NaLi2CeCl6 in #146 by HSE06 -> magnitude of the largest Ce magnetic moment within atomic spheres 0.98 μ_B
LiV4O10 in P1 by HSE06 -> magnitude of the largest V magnetic moment within atomic spheres 0.68 μ_B